Computed values

[HSE] Ca2SCl2 (R-3m): calculated band gap Eg = 4.86 eV
[HSE] Cd3In3P3Se2S (Cm, #8), at 0.5 GPa: calculated minimum direct band gap = 1.460 eV
[HSE06 + SOC] BaSrZnAs2 (Cmc21): intrinsic Seebeck coefficient at 600 K with DOS scattering = -404 μV/K, intrinsic Seebeck coefficient at 900 K with DOS scattering = -341 μV/K
[r2SCAN+rVV10] C13H14O2 (P2_1, #4): me* at 3° from a = 3.4 m_e, electron effective mass at 3° from the normal to the ab plane = 21 m_e, effective mass of electrons along the crystallographic b axis = 22 m_e
[HSE06 + SOC] rhombohedral YOF (R-3m), electrons: S (300 K, doping 1e+18 cm⁻³) = -661 μV/K, S (300 K, doping 1e+19 cm⁻³) = -462 μV/K, S (300 K, doping 1e+20 cm⁻³) = -264 μV/K, S (300 K, doping 1e+21 cm⁻³) = -78 μV/K
[PET-OMAD-S+D3(BJ) (machine-learned potential)] zinc cadmium selenide (ZnCdSe2) (P3m1, #156), 1 + 1 superlattice: average volume per atom = 24.4 Å^3/atom
[r²SCAN] magnesium cadmium oxide (MgCdO2) (R3m, #160), at 2 GPa: lowest q = 0 optical phonon frequency ν_opt (minus sign if imaginary) = 83.67 cm^-1
[r²SCAN] Ba-Rh-Pd-Ag compound Ba8RhPdAg2 (P2/m, #10): formation energy per atom = -0.26 eV per atom